First-principles data

CsPt8Si8 in P4/m by DFT-r2SCAN → conventional cell volume 326.1 Å³, number of formula units Z 1